Calculated properties

Q: What does r2SCAN meta-GGA give for Ge5As4 (space group C2/m)?
A: The cell volume V is 3000 Å³ and the number of formula units Z is 8.

Task: estimate the r2SCAN meta-GGA result for Na2Sn3O7 (space group Pnma, No. 62).
Answer: cell volume V 611.5 Å³ and number of formula units Z 4